Simulation summary

r2SCAN+rVV10 with HSE06 band edges run on monoclinic As2Te3(201)/tetragonal CuInSe2(110) heterojunction finished: valence band offset of As2Te3 with respect to CuInSe2 = -0.05 eV, conduction band offset of As2Te3 with respect to CuInSe2 = -0.13 eV
r2SCAN+rVV10 with HSE06 band edges run on orthorhombic Sr2SnS4(010)/trigonal HfSe2(0001) heterojunction finished: valence band offset of Sr2SnS4 with respect to HfSe2 = 0.0814 eV, conduction band offset of Sr2SnS4 with respect to HfSe2 = 2.67 eV
r2SCAN+rVV10 with dielectric-dependent hybrid r2SCAN band edges run on tetragonal AgInSe2(103)/tetragonal AgInS2(103) heterojunction, lattice match 3 (remark: not checked against measurements) finished: valence band offset of AgInSe2 with respect to AgInS2 = 0.42 eV, conduction band offset of AgInSe2 with respect to AgInS2 = -0.29 eV
r2SCAN+rVV10 with HSE06 band edges run on C2/c Bi2Se3O10(110) on Fm-3m CaF2(111) finished: valence band offset of Bi2Se3O10 with respect to CaF2 = 2.13 eV
r2SCAN+rVV10 with HSE06 band edges run on monoclinic ZnV2O6(001)/α-CaF2(111) heterojunction, lattice match 2 finished: valence band offset of ZnV2O6 with respect to CaF2 = 2.73 eV, conduction band offset of ZnV2O6 with respect to CaF2 = -3.18 eV
r2SCAN+rVV10 run on cubic SiGe(110)/tetragonal AlInP2(100) [zincblende (110)] heterojunction (remark: not checked against measurements) finished: valence band offset of SiGe with respect to AlInP2 = 0.95 eV, conduction band offset of SiGe with respect to AlInP2 = -0.17 eV
r2SCAN+rVV10 with HSE06 band edges run on zinc-blende BN(100)/cubic KMnF3(100) heterojunction finished: valence band offset of BN with respect to KMnF3 = 0.804 eV, conduction band offset of BN with respect to KMnF3 = 1.52 eV
r2SCAN+rVV10 with HSE06 band edges run on B1 MgO(100)/hexagonal AlN(10-10) heterojunction (remark: this method missed its lab check) finished: valence band offset of MgO with respect to AlN = -1.10 eV, conduction band offset of MgO with respect to AlN = -0.05 eV; vs expt.: the interface of AlN with MgO: valence band offset = 0.2 eV (AlN's edge is the higher, film, XPS), conduction band offset = 1.5 eV (MgO's edge is the higher, film, XPS)